Simulation summary

| Formula | Space group | Method | Result |
|---|---|---|---|
| rhombohedral In₂Nb₃S₆ | R32, rhombohedral | r²SCAN+rVV10 | indium 5s occupation number per atom 1.6; mean energy of the filled indium 5s states measured from the Fermi level -3.66 eV; indium 5p occupation number per atom 1.2; niobium 4d occupation number per atom 4.1; sulfur 3p occupation number per atom 4.4; mean energy of the filled sulfur 3p states measured from the Fermi level -3.72 eV |
| triclinic Cr₃Ti₄(PO₄)₆ | P1̄, triclinic | r²SCAN+U | chromium 3d occupation number per atom 4.4; occupied Cr 3d band center relative to the valence band maximum -1.53 eV; titanium 3d occupation number per atom 2.1; occupied Ti 3d band center relative to the valence band maximum -3.47 eV; phosphorus 3p occupation number per atom 1.0; occupied P 3p band center relative to the valence band maximum -7.66 eV |
| rhombohedral Ba₆NiPd₂Au | R3, rhombohedral | r²SCAN | gold 5d occupation number per atom 9.9; mean energy of the filled gold 5d states measured from the Fermi level -4.70 eV |
| rhombohedral PtSc₆O₁₂ | R3̄, rhombohedral | r²SCAN | platinum 5d occupation number per atom 7.1; mean energy of the filled platinum 5d states measured from the Fermi level -5.02 eV; scandium 3d occupation number per atom 1.2; mean energy of the filled scandium 3d states measured from the Fermi level -2.84 eV; oxygen 2p occupation number per atom 4.9; mean energy of the filled oxygen 2p states measured from the Fermi level -2.45 eV |